Simulation summary

LaTi₃O₇ (space group P2₁/m) by r2SCAN+U => E above hull 12 meV/atom, density 4.96 g/cm^3
beryllium polonide (space group P6₃mc) by r2SCAN+rVV10 => E above hull 6 meV/atom, cohesive energy (E_coh) 3.28 eV atom⁻¹, density 7.25 g/cm^3, formation energy per atom including spin-orbit coupling 0.016 eV atom⁻¹ [measured: BePo (sphalerite, F-43m): density = 7.3 g/cm³]
MgNiCoF₆ (space group P3̄1c) by r2SCAN+U => E above hull 40 meV/atom, density 4.30 g/cm^3
beta′-lithium nickel phosphate by r2SCAN+U => E above hull 0.0 meV/atom, density 3.99 g/cm^3